Simulation summary

| formula | symmetry | case | functional | remark | result |
|---|---|---|---|---|---|
| HgS2Zn | No. 8 | - | HSE06 + spin-orbit coupling | - | Seebeck coefficient along the most conductive principal axis at 900 K without doping -415 μV K⁻¹; intrinsic thermopower along the second most conductive direction at 900 K -642 μV K⁻¹; Seebeck coeff. (intrinsic, 3rd most conductive direction, 900 K) -680 μV K⁻¹ |
| γ-Ca2SiO4 | Pnma | (010) surface, ending in half a plane of Ca over O, from the bulk band edges | DFT (r2SCAN) | - | CBM depth below vacuum 0.78 eV |
| Mo3S6Te2Ti | No. 156 | (0001)-plane biaxial strain: -1.5% | DFT (r2SCAN) | - | calculated electronic band gap 0.00 eV |
| H2InK | No. 63 | - | MACE-MPA-0 (machine-learned potential) | - | Hill shear modulus 8.58 GPa; Young's modulus E in the Hill approximation 22.04 GPa; highest phonon frequency at q = 0 for the cell used in the calculation 1354 1/cm; Voigt-Reuss-Hill Poisson ratio ν_VRH 0.285; speed of sound (longitudinal, polycrystalline) 3.146 km/s; polycrystalline transverse sound velocity 1.725 km/s |
| ZrIrPdCu | Pmmm | - | DFT (r2SCAN) | - | formation enthalpy -0.62 eV/atom |
| NH4NaSO4·2H2O | P212121 | (001) surface, ending in Na over O, from the bulk band edges | hybrid DFT (HSE06) | - | CBM depth below vacuum 0.51 eV |
| C12H20Ca2CuN6O22 | No. 2 | - | r2SCAN+U+rVV10 | - | average Bader volume of Ca 11.6 Å3; average Bader volume of Cu 9.9 Å3; average Bader volume of C 7.2 Å3; average Bader volume of O 16.1 Å3; average Bader volume of N 11.1 Å3; average Bader volume of H 2.4 Å3 |
| CaHf15O31 | No. 1 | - | DFT (r2SCAN) | - | formation enthalpy -3.73 eV/atom |
| BiCu3O2(SeO3)2I | Pmmn | - | r2SCAN+rVV10 | - | vib. free energy (50 K) 58 meV/atom; vib. free energy (100 K) 55 meV/atom; vib. free energy (200 K) 41 meV/atom; vib. free energy (298 K) 19 meV/atom; vib. free energy (600 K) -86 meV/atom; vib. free energy (1000 K) -282 meV/atom |
| CdHgSe2 | No. 115 | - | r2SCAN+rVV10 | without LO-TO splitting | ω_max(Γ) 183 1/cm |
| CNTi4 | No. 10 | - | DFT (r2SCAN) | - | magnetic moment per atom 0.18 μB per atom |
| stannous selenide | No. 42 | - | hybrid DFT (HSE06) | - | calculated electronic band gap of a single layer 1.68 eV |
| LaAu2AlSi | P4/nmm | - | DFT (r2SCAN) | - | average interband ε₂ between 800 and 2500 nm 23 |
| Au3Ca2In4 | No. 62 | - | DFT (r2SCAN) | - | colour parameter L* 82; redness (a*) 0.00; CIELAB b* -2; CIELAB chroma C* 2 |
| Bi2TeS2 | R3m | Te vacancy | r2SCAN+rVV10 with HSE06 band edges | further charges may be stable | ZPL energy for hole capture by the 0 charge state 0.59 eV; relaxation energy for hole capture in charge state 0 0.40 eV; average phonon energy ⟨ħω⟩ for hole trapping at a defect of charge 0 11 meV; HR factor S, lower limit (h⁺ capture, charge state 0) 36.9; classical barrier for nonradiative hole capture in charge state 0 0.02 eV |
| Ra2Sn | Fm-3m | - | DFT (r2SCAN) | - | mean atomic volume 54.0 Å3/atom |
| Ba3Y2MoO9 | C2/c | - | DFT (r2SCAN) | - | effective mass of holes in the b direction 3.6 m₀; hole effective mass perpendicular to the bc plane 4.6 m₀; mh* along c 15 m₀ |
| platinum monosilicide | No. 63 | - | DFT (r2SCAN) | - | interband ε2 at 3 eV 16; interband ε2 at 5 eV 11 |
| NiO6SnZr | No. 149 | - | r2SCAN+U+rVV10 | - | calculated electronic band gap 1.42 eV |
| PSrZn2 | No. 119 | - | DFT-PBEsol | - | frequency of the lowest Γ-point optical mode (negative values denote imaginary frequencies) 99.94 1/cm |
| TiW | No. 11 | - | DFT (r2SCAN) | - | electronic density of states N(EF) with SO coupling 1.32 per eV per atom; cohesive energy including spin-orbit coupling 6.08 eV/atom |
| Ba3In8Mg3 | No. 71 | - | DFT (r2SCAN) | - | mean atomic volume 29.3 Å3/atom |
| Ca2Zn2Ga | C2/c | - | DFT (r2SCAN) | - | interband ε2 at 3 eV 6.4; interband ε2 at 5 eV 4.6 |
| Ge2SnTe3 | No. 8 | - | r2SCAN+rVV10 | - | lattice thermal conductivity along the most conductive direction at room temperature (BTE, r2SCAN) 2.49 W/m-K |
| C14 TiCr2 | P63/mmc | (10-10) surface, 8.4 Å film | DFT (r2SCAN) | - | electron work function 3.99 eV |
| NH4NaLi2Lu3Be2F17 | R3 | - | an optimally tuned hybrid with spin-orbit coupling | - | calculated electronic band gap 12.23 eV |
| VCrRhIr | Pmmm | - | DFT (r2SCAN) | - | maximum local spin magnetic moment μ_spin within a sphere 2.65 Bohr magnetons |
| In3GaN2As2 | Cm | (010) surface, 3.8 Å film | hybrid DFT (HSE06) | - | VBM depth below vacuum 5.83 eV |
| Na2CeWN4 | Pmn21 | - | DFT (r2SCAN) | - | distance to the convex hull 62 meV/atom; cohesive energy per atom 5.04 eV/atom; density 5.54 g/cm³; DFT+SOC formation energy -0.883 eV/atom |
| GeNiU | No. 62 | - | DFT (r2SCAN) | - | average energy of a set of vacancies 1.74 eV |
| In4Pd5Ti | No. 123 | - | DFT (r2SCAN) | - | Ti 3d orbital occupancy per atom 2.7; occupied Ti 3d band centre relative to EF -2.42 eV; Pd 4d orbital occupancy per atom 9.3; occupied Pd 4d band centre relative to EF -3.47 eV; In 5s orbital occupancy per atom 1.0; occupied In 5s band centre relative to EF -6.63 eV |
| Cu4YZn2 | No. 139 | (100) surface, film thickness 12.7 Å | DFT-PBEsol | - | E_surf 1.64 J m-2 |